Simulation summary

DFT-r2SCAN run on La₂CuZnAl₆ (space group P4mm, tetragonal) finished: E_f = -0.5 eV/atom
DFT-r2SCAN run on huntite-type YGa3(BO3)4 (space group R32) finished: E_f = -2.6 eV/atom
DFT-r2SCAN run on ScRuSb (space group Pnma, orthorhombic) finished: E_f = -0.8 eV/atom
DFT-PBEsol run on Sc₂AgSi₂ (space group P4/mbm, tetragonal) finished: E_f = -0.7 eV/atom
DFT-r2SCAN run on Ag₂InGaO₄ (space group P2/m, monoclinic) finished: E_f = -1.3 eV/atom
r²SCAN+rVV10 run on ZrF₄ (space group I4/mmm, tetragonal) finished: E_f = -3.9 eV/atom; vs expt.: ZrF4 (C2/c): formation enthalpy -1911 kJ/mol (298 K, fluorine bomb calorimetry)
DFT-HSE06 run on CsNaHgSe₂ (space group I4̄m2, tetragonal) finished: E_f = -0.9 eV/atom
r²SCAN-L run on Sc₂GaAl₃P₆ (space group P31m, trigonal) finished: E_f = -0.8 eV/atom
PET-OMat-S (machine-learned potential) run on Nb₂IrCo₅ (space group Amm2, orthorhombic) finished: E_f = -0.2 eV/atom
SevenNet-l3i5 (machine-learned potential) run on Mg₂ZrTiO₆ (space group R3, rhombohedral), SL with (m, n) = (1, 1) finished: E_f = -3.0 eV/atom
r²SCAN+rVV10 run on HAsO2 (space group Pna21) finished: E_f = -1.2 eV/atom
DFT-r2SCAN run on Sc₂NiSi₂ (space group C2/m, monoclinic) finished: E_f = -0.9 eV/atom
DFT-PBEsol run on BaCd2O3 (space group P-3m1) finished: E_f = -1.5 eV/atom
LAK run on RbCdIrBr₅Cl (space group P1, triclinic) (remark: doubtful: it includes the strain energy of another functional's geometry) finished: E_f = -1.2 eV/atom
DFT-r2SCAN run on Sc₂Bi (space group P4/nmm, tetragonal) finished: E_f = -0.7 eV/atom
rev-vdW-DF2 run on Bi₂In₂S₃O₃ (space group P1, triclinic) (remark: doubtful: it includes the strain energy of another functional's geometry) finished: E_f = -0.9 eV/atom
MACE-MPA-0 (machine-learned potential) run on Zr₂CoNiPb₂ (space group P4̄m2, tetragonal) finished: E_f = -0.3 eV/atom
DFT-PBEsol run on CoNi₄Si₁₀ (space group I4/m, tetragonal) finished: E_f = -0.5 eV/atom
DFT-r2SCAN run on MnS (space group Amm2, orthorhombic) finished: E_f = -1.0 eV/atom; vs expt.: MnS (amorphous): formation enthalpy -51.1 kcal/mol, or -1.11 eV/atom (298 K, precipitated)
DFT-r2SCAN run on K₂Ba₂ZrSb₂Te₂ (space group P2₁/c, monoclinic) finished: E_f = -1.2 eV/atom
DFT-r2SCAN run on KNaMgO₂ (space group C2/c, monoclinic) finished: E_f = -1.9 eV/atom
PET-OMat-S+D3(BJ) (machine-learned potential) run on LiVPtZn (space group F-43m) finished: E_f = -0.4 eV/atom
DFT-r2SCAN run on HfCoIn₅ (space group P4/mmm, tetragonal) finished: E_f = -0.1 eV/atom
SCAN+rVV10 run on InGaAl2AsPSb2 (space group P1) finished: E_f = -0.3 eV/atom